HfWN2 (No. 174) by DFT (PBEsol) => conventional cell volume (12 atoms) 135.4 Å³
Ta4AlC3 MAX phase by HSEsol => volume of the unit cell (Z = 2) 198.9 Å³, volume per atom 12.43 Å³
Ca4CuAg3Te4F4 (I-42m) by DFT (PBEsol) => volume of the unit cell 629.4 Å³, number of atoms in the cell 32, volume per atom 19.67 Å³
Ca2PtAu (No. 38) by DFT (r2SCAN) => volume of the unit cell 191.0 Å³, number of atoms in the cell 8